Computed values

formula; symmetry; theory; result
In3NPAs; #8; r²SCAN; "unit-cell volume (12 atoms) 271.8 Å³; volume per atom 22.65 Å³"
Tl2CO; #156; SevenNet-l3i5 (machine-learned potential); cell volume (Z = 1) 75.56 Å³